Calculated properties

According to r²SCAN+rVV10 shifted to the HSE06 gap, MgCdSeS (P3m1) has a computed absorption onset relative to the band gap of 0.04 eV, a photon energy at which the direct absorption coefficient reaches 10 μm⁻¹ of 3.84 eV, an α_direct at λ = 589 nm of 0.00 per μm and an ideal solar conversion efficiency of a 0.5 micron thick PV cell without phonon-assisted absorption of 12.6 %.
At the r²SCAN+rVV10 shifted to the HSE06 gap level, DyHoCBr2 (P3m1) (remark: 4f levels left out) shows a computed absorption onset relative to the band gap of 0.09 eV, a photon energy at which the direct absorption coefficient reaches 10 μm⁻¹ of 1.59 eV, an α_direct at λ = 589 nm of 18 per μm and an ideal solar conversion efficiency of a 0.5 micron thick PV cell without phonon-assisted absorption of 29.0 %.
At the r²SCAN shifted to the HSE06 gap level, SrCuScSe3 (P21/m) shows a computed absorption onset relative to the band gap of 0.86 eV, a photon energy at which the direct absorption coefficient reaches 10 μm⁻¹ of 2.79 eV, an α_direct at λ = 589 nm of 0.82 per μm and an ideal solar conversion efficiency of a 0.5 micron thick PV cell without phonon-assisted absorption of 13.5 %.
According to r²SCAN shifted to the HSE06 gap+SOC, BiInTe3 (P21/m) has a computed absorption onset relative to the band gap of 0.26 eV, an α_direct at λ = 589 nm of 25 per μm and an ideal solar conversion efficiency of a 0.5 micron thick PV cell without phonon-assisted absorption of 6.6 %.
At the r²SCAN+rVV10 shifted to the HSE06 gap level, YIn3Se6 (P21/m) shows a computed absorption onset relative to the band gap of 0.47 eV, a photon energy at which the direct absorption coefficient reaches 10 μm⁻¹ of 1.83 eV, an α_direct at λ = 589 nm of 9.5 per μm and an ideal solar conversion efficiency of a 0.5 micron thick PV cell without phonon-assisted absorption of 20.0 %.
According to r²SCAN+rVV10 shifted to the HSE06 gap, Sr2HgSbAs (Cmc21) has a computed absorption onset relative to the band gap of 0.08 eV, an α_direct at λ = 589 nm of 14 per μm and an ideal solar conversion efficiency of a 0.5 micron thick PV cell without phonon-assisted absorption of 12.0 %.
At the r²SCAN shifted to the HSE06 gap level, BaCuO2 (Cmcm) shows a computed absorption onset relative to the band gap of 0.19 eV, a photon energy at which the direct absorption coefficient reaches 10 μm⁻¹ of 3.26 eV, an α_direct at λ = 589 nm of 0.00 per μm and an ideal solar conversion efficiency of a 0.5 micron thick PV cell without phonon-assisted absorption of 2.5 %.
At the r²SCAN shifted to the HSE06 gap level, CaAcPH2 (Cmcm) shows a computed absorption onset relative to the band gap of 0.43 eV, a photon energy at which the direct absorption coefficient reaches 10 μm⁻¹ of 2.42 eV, an α_direct at λ = 589 nm of 5.3 per μm and an ideal solar conversion efficiency of a 0.5 micron thick PV cell without phonon-assisted absorption of 23.1 %.
At the r²SCAN+rVV10 shifted to the HSE06 gap level, C12H16Br4CuN2 (P-1) shows a computed absorption onset relative to the band gap of 0.02 eV, a photon energy at which the direct absorption coefficient reaches 10 μm⁻¹ of 2.92 eV, an α_direct at λ = 589 nm of 0.00 per μm and an ideal solar conversion efficiency of a 0.5 micron thick PV cell without phonon-assisted absorption of 11.6 %.
At the r²SCAN shifted to the HSE06 gap level, Cs4PoO5 (I4) shows a computed absorption onset relative to the band gap of 0.30 eV, a photon energy at which the direct absorption coefficient reaches 10 μm⁻¹ of 3.46 eV, an α_direct at λ = 589 nm of 0.00 per μm and an ideal solar conversion efficiency of a 0.5 micron thick PV cell without phonon-assisted absorption of 4.0 %.
At the r²SCAN+rVV10 shifted to the HSE06 gap level, TlAsTe2 (R3m) shows a computed absorption onset relative to the band gap of 0.57 eV, a photon energy at which the direct absorption coefficient reaches 10 μm⁻¹ of 1.48 eV, an α_direct at λ = 589 nm of 98 per μm and an ideal solar conversion efficiency of a 0.5 micron thick PV cell without phonon-assisted absorption of 10.2 %.
According to r²SCAN shifted to the HSE06 gap, orthorhombic Nd2S3 (remark: 4f levels left out) has a computed absorption onset relative to the band gap of 0.79 eV, a photon energy at which the direct absorption coefficient reaches 10 μm⁻¹ of 2.97 eV, an α_direct at λ = 589 nm of 0.99 per μm and an ideal solar conversion efficiency of a 0.5 micron thick PV cell without phonon-assisted absorption of 13.1 %.
At the r²SCAN+rVV10 shifted to the HSE06 gap level, C14H14IN3 (P-1) shows a computed absorption onset relative to the band gap of 0.08 eV, a photon energy at which the direct absorption coefficient reaches 10 μm⁻¹ of 3.17 eV, an α_direct at λ = 589 nm of 0.00 per μm and an ideal solar conversion efficiency of a 0.5 micron thick PV cell without phonon-assisted absorption of 11.9 %.
At the r²SCAN shifted to the HSE06 gap+SOC level, K3Sr2PaTe6 (C2/m) shows a computed absorption onset relative to the band gap of 0.03 eV, a photon energy at which the direct absorption coefficient reaches 10 μm⁻¹ of 2.48 eV, an α_direct at λ = 589 nm of 0.00 per μm and an ideal solar conversion efficiency of a 0.5 micron thick PV cell without phonon-assisted absorption of 18.9 %.
At the r²SCAN shifted to the HSE06 gap level, Ag3BiO3 (I41) shows a computed absorption onset relative to the band gap of 0.08 eV, a photon energy at which the direct absorption coefficient reaches 10 μm⁻¹ of 3.14 eV, an α_direct at λ = 589 nm of 0.00 per μm and an ideal solar conversion efficiency of a 0.5 micron thick PV cell without phonon-assisted absorption of 8.5 %.
According to r²SCAN+U shifted to the HSE06 gap, V2O3F (Cmcm) has a computed absorption onset relative to the band gap of 0.01 eV, a photon energy at which the direct absorption coefficient reaches 10 μm⁻¹ of 2.80 eV, an α_direct at λ = 589 nm of 0.00 per μm and an ideal solar conversion efficiency of a 0.5 micron thick PV cell without phonon-assisted absorption of 8.6 %.
At the r²SCAN+rVV10 shifted to the HSE06 gap level, Ba3U2SnS9 (P-3m1) shows a computed absorption onset relative to the band gap of 0.29 eV, a photon energy at which the direct absorption coefficient reaches 10 μm⁻¹ of 1.24 eV, an α_direct at λ = 589 nm of 9.7 per μm and an ideal solar conversion efficiency of a 0.5 micron thick PV cell without phonon-assisted absorption of 22.7 %.
According to r²SCAN+rVV10 shifted to the HSE06 gap, SrLuCuTe3 (Cmcm) has a computed absorption onset relative to the band gap of 0.74 eV, a photon energy at which the direct absorption coefficient reaches 10 μm⁻¹ of 2.99 eV, an α_direct at λ = 589 nm of 1.6 per μm and an ideal solar conversion efficiency of a 0.5 micron thick PV cell without phonon-assisted absorption of 16.3 %.
At the r²SCAN shifted to the HSE06 gap+SOC level, BaCaBiI (R-3m) shows a computed absorption onset relative to the band gap of 0.22 eV, a photon energy at which the direct absorption coefficient reaches 10 μm⁻¹ of 2.43 eV, an α_direct at λ = 589 nm of 0.97 per μm and an ideal solar conversion efficiency of a 0.5 micron thick PV cell without phonon-assisted absorption of 18.4 %.
At the r²SCAN+rVV10 shifted to the HSE06 gap level, K3TbBi2Te6 (C2/m) (remark: 4f levels left out) shows a computed absorption onset relative to the band gap of 0.18 eV, a photon energy at which the direct absorption coefficient reaches 10 μm⁻¹ of 2.54 eV, an α_direct at λ = 589 nm of 0.00 per μm and an ideal solar conversion efficiency of a 0.5 micron thick PV cell without phonon-assisted absorption of 11.7 %.
At the r²SCAN shifted to the HSE06 gap level, K3Rh3NpS8 (R-3m) shows a computed absorption onset relative to the band gap of 0.24 eV, a photon energy at which the direct absorption coefficient reaches 10 μm⁻¹ of 2.80 eV, an α_direct at λ = 589 nm of 0.22 per μm and an ideal solar conversion efficiency of a 0.5 micron thick PV cell without phonon-assisted absorption of 15.5 %.
At the r²SCAN+rVV10 shifted to the HSE06 gap level, C13H9BCl3N (P-1) shows a computed absorption onset relative to the band gap of 0.09 eV, a photon energy at which the direct absorption coefficient reaches 10 μm⁻¹ of 2.71 eV, an α_direct at λ = 589 nm of 0.00 per μm and an ideal solar conversion efficiency of a 0.5 micron thick PV cell without phonon-assisted absorption of 10.0 %.
At the r²SCAN+rVV10 shifted to the HSE06 gap level, Cs2ReOCl5 (I4mm) shows a computed absorption onset relative to the band gap of 1.99 eV, a photon energy at which the direct absorption coefficient reaches 10 μm⁻¹ of 4.37 eV, an α_direct at λ = 589 nm of 0.00 per μm and an ideal solar conversion efficiency of a 0.5 micron thick PV cell without phonon-assisted absorption of 3.4 %.
According to r²SCAN shifted to the HSE06 gap, Ag5(AsO4)F2 (Amm2) has a computed absorption onset relative to the band gap of 1.01 eV, a photon energy at which the direct absorption coefficient reaches 10 μm⁻¹ of 3.19 eV, an α_direct at λ = 589 nm of 0.88 per μm and an ideal solar conversion efficiency of a 0.5 micron thick PV cell without phonon-assisted absorption of 11.6 %.